Calculated properties

Formula, Theory, Remark, Work of separation (WoS) [J m⁻²], Metal–substrate work of adhesion W_a (not exceeding 2σ_metal) [J m⁻²], Wetting angle [deg]
Ag(001) on KCl(110) (rock salt structure), r2SCAN+rVV10, this method failed a lab check: a work of adhesion's change between two substrates, 0.40, 0.40, 134
titanium(0001) bonded to lithium metasilicate (100), r2SCAN+rVV10, this method failed its lab check, 1.04, 1.04, 124